- Lu6Cu2Sn (Immm): DFT (r2SCAN) unit cell volume (36 atoms) 869.4 Å³, volume per atom 24.15 Å³
- Hf₄N₅Nb (I4/m, #87): DFT (PBEsol) volume of the conventional unit cell 224.9 Å³, number of formula units Z 2
- CoFr₂O₃ (C2/m, #12): r²SCAN+U unit cell volume (24 atoms) 565.2 Å³
- CoNi₄Si₁₀ (C2/m, #12): MACE-MPA-0 (machine-learned potential) unit-cell volume (30 atoms) 399.5 Å³, volume per atom 13.32 Å³
- B₂InN₅Sc₂ (P-1, #2): DFT (r2SCAN) volume of the unit cell 215.9 Å³, number of atoms in the cell 20
- AlCoNb (Imma, #74): DFT (r2SCAN) unit-cell volume (12 atoms) 169.4 Å³
- B₅Os₄ (P-6m2, #187): DFT (r2SCAN) conventional cell volume 177.8 Å³, number of formula units Z 2
- HgSe₄Zn₃ (Cm, #8): PET-OMat-S+D3(BJ) (machine-learned potential) cell volume V 388.5 Å³, number of atoms in the cell 16
- In₂S₂SnTe₂ (I-4m2, #119): DFT (PBE) cell volume 396.9 Å³, number of formula units Z 2
- AlAsGaIn₂P₃ (Pmm2, #25): MACE-MPA-0 (machine-learned potential) unit cell volume 194.2 Å³, number of formula units Z 1
- CuFe₂NaO₄ (P2₁, #4): DFT (r2SCAN) volume of the conventional unit cell (Z = 2) 197.3 Å³, volume per atom 12.33 Å³
- tetragonal rutile O₂Sn: r²SCAN+D3(BJ)-ATM volume of the unit cell (6 atoms) 72.17 Å³
- O₆PbTi₂Zr (P4/mmm, #123): SevenNet-0 (machine-learned potential) unit cell volume 120.2 Å³, number of formula units Z 1
- orthorhombic K₃S₄Sb: DFT (r2SCAN) unit-cell volume (32 atoms) 942.4 Å³, volume per atom 29.45 Å³
- Ge (P43212): DFT (PBE) cell volume V (12 atoms) 259.5 Å³, volume per atom 21.62 Å³
- HfO₄Zr (Pmmn, #59): PET-MAD-S 1.6 (machine-learned potential) volume of the unit cell 134.5 Å³, number of atoms in the cell 12, volume per atom 11.21 Å³
- Mn2OsSn (F-43m): DFT (r2SCAN) volume of the conventional unit cell 253.3 Å³, number of formula units Z 4
- CdS₂Zn (Pm, #6): SevenNet-l3i5 (machine-learned potential) unit cell volume 368.9 Å³, number of atoms in the cell 16
- Al₃MgSb₃Te₃Zn₂ (Cm, #8): WC cell volume V 723.3 Å³, number of atoms in the cell 24
- Al₂C₃Hf₅ (R-3m, #166): DFT (PBEsol) unit-cell volume (hexagonal axes, Z = 3) 464.8 Å³
- YPdGa2 (Cmmm): PET-OMAD-S (machine-learned potential) volume of the unit cell 304.3 Å³, number of atoms in the cell 16
- A15 Ti3Ir (Pm-3n): WC unit cell volume 122.3 Å³, number of formula units Z 2, volume per atom 15.28 Å³
- Bi₆Ca₄O₁₃ (Amm2, #38): hybrid DFT (HSE06) conventional cell volume 753.0 Å³, number of formula units Z 2
- F₆K₂NaZn (I4/m, #87): MS0 unit cell volume 285.1 Å³, number of formula units Z 2